Simulation summary

With r2SCAN+rVV10, we obtain for the Mössbauer signal from 121Sb nuclei in La<sub>4</sub>CBiSb (space group Cmcm) a Sb Mössbauer isomer shift with respect to InSb of 1.40 mm/s, an eQV_zz(Sb) of 2.49 mm/s, a V<sub>zz</sub> at the Sb nucleus of -5.69 ×10²¹ V/m² and an EFG asymmetry parameter η at the Sb site of 0.68.

Calculations on the Mössbauer signal from 121Sb nuclei in Ba<sub>2</sub>Ca<sub>2</sub>Sb<sub>2</sub>F (space group I4/mmm) with r2SCAN+rVV10 yield a Sb Mössbauer isomer shift with respect to InSb of 1.54 mm/s, an eQV_zz(Sb) of 0.13 mm/s, a V<sub>zz</sub> at the Sb nucleus of -0.29 ×10²¹ V/m² and an EFG asymmetry parameter η at the Sb site of 0.00.

With r2SCAN+rVV10, we obtain for the Mössbauer signal from 121Sb nuclei in Li<sub>2</sub>TlSbBr<sub>6</sub> (space group R-3) a Sb Mössbauer isomer shift with respect to InSb of -9.80 mm/s, an eQV_zz(Sb) of -0.30 mm/s, a V<sub>zz</sub> at the Sb nucleus of 0.69 ×10²¹ V/m² and an EFG asymmetry parameter η at the Sb site of 0.00.

Calculations on the Mössbauer signal from 121Sb nuclei in Pd<sub>6</sub>Ag<sub>3</sub>Sb (space group P2<sub>1</sub>/m) with r2SCAN yield a Sb Mössbauer isomer shift with respect to InSb of 1.17 mm/s, an eQV_zz(Sb) of 3.81 mm/s, a V<sub>zz</sub> at the Sb nucleus of -8.68 ×10²¹ V/m² and an EFG asymmetry parameter η at the Sb site of 0.61.

Calculations on the Mössbauer signal from 121Sb nuclei in LaNi<sub>2</sub>SnSb (space group P4/nmm) with r2SCAN yield a Sb Mössbauer isomer shift with respect to InSb of 2.17 mm/s, an eQV_zz(Sb) of -1.11 mm/s, a V<sub>zz</sub> at the Sb nucleus of 2.53 ×10²¹ V/m² and an EFG asymmetry parameter η at the Sb site of 0.00.

Calculations on the Mössbauer signal from 121Sb nuclei in GaSnSbO<sub>6</sub> (space group P-31c) with r2SCAN yield a Sb Mössbauer isomer shift with respect to InSb of 8.29 mm/s, an eQV_zz(Sb) of -1.51 mm/s, a V<sub>zz</sub> at the Sb nucleus of 3.44 ×10²¹ V/m² and an EFG asymmetry parameter η at the Sb site of 0.00.

Calculations on the Mössbauer signal from 121Sb nuclei in Pb<sub>3</sub>SbCl<sub>3</sub> (space group P2<sub>1</sub>/m) with r2SCAN+rVV10 yield a Sb Mössbauer isomer shift with respect to InSb of 0.36 mm/s, an eQV_zz(Sb) of 1.63 mm/s, a V<sub>zz</sub> at the Sb nucleus of -3.71 ×10²¹ V/m² and an EFG asymmetry parameter η at the Sb site of 0.76.

With r2SCAN, we obtain for the Mössbauer signal from 121Sb nuclei in Zr<sub>5</sub>Sb<sub>3</sub>S (space group P6<sub>3</sub>/mcm) a Sb Mössbauer isomer shift with respect to InSb of 1.82 mm/s, an eQV_zz(Sb) of -6.51 mm/s, a V<sub>zz</sub> at the Sb nucleus of 14.9 ×10²¹ V/m² and an EFG asymmetry parameter η at the Sb site of 0.22.

Calculations on the Mössbauer signal from 121Sb nuclei in Li<sub>2</sub>PdSb (space group F-43m) with r2SCAN yield a Sb Mössbauer isomer shift with respect to InSb of 1.77 mm/s and an eQV_zz(Sb) of 0.00 mm/s.

Calculations on the Mössbauer signal from 121Sb nuclei in SrCu<sub>4</sub>Sb<sub>2</sub> (space group R-3m) with r2SCAN yield a Sb Mössbauer isomer shift with respect to InSb of 1.62 mm/s.

Calculations on the Mössbauer signal from 121Sb nuclei in KHgSbSe<sub>3</sub> (space group P2<sub>1</sub>/m) with r2SCAN+rVV10 yield a Sb Mössbauer isomer shift with respect to InSb of -7.10 mm/s, an eQV_zz(Sb) of 6.78 mm/s, a V<sub>zz</sub> at the Sb nucleus of -15.5 ×10²¹ V/m² and an EFG asymmetry parameter η at the Sb site of 0.01.

Calculations on the Mössbauer signal from 121Sb nuclei in half-Heusler TbPtSb with r2SCAN yield a Sb Mössbauer isomer shift with respect to InSb of 1.44 mm/s and an eQV_zz(Sb) of 0.00 mm/s.